Computed values

Task: estimate the r²SCAN+rVV10 result for C14H12N2O6Zn in C2/c.
Answer: bulk modulus 29 GPa